Simulation summary

scandium indium zinc selenide ScInZnSe3 (Cmcm) | OFR2 | conventional cell volume: 570.8 Å³ | number of formula units Z: 4
V-Ta compound VTa3 (P4/mmm) | PBEsol | cell volume (Z = 1): 66.37 Å³
ZrFeGa (P-62m) | MACE-MPA-0 (machine-learned potential) | conventional cell volume (9 atoms): 142.0 Å³
sodium silver oxide NaAgO2 (P21/c) | r2SCAN | volume of the conventional unit cell: 103.4 Å³ | number of formula units Z: 2